First-principles data

A sulfur substitutional on chlorine in CrFCl$_{2}$ (Immm, no. 71) (1 in 16) was studied in PBEsol+DMFT, where its largest local d moment surviving at long times in the paramagnet equals 3.008 μ_B and its largest unscreened (instantaneous) d-shell local moment equals 3.176 μ_B.
Within PBEsol+DMFT, NiLaCa$_{2}$Sr (P4/mmm, no. 123) (-0.75% biaxial strain in the (100) plane) is found to have a largest local d moment surviving at long times in the paramagnet of 0.015 μ_B, a largest unscreened (instantaneous) d-shell local moment of 0.923 μ_B and a quasiparticle mass enhancement 1/Z of 1.022.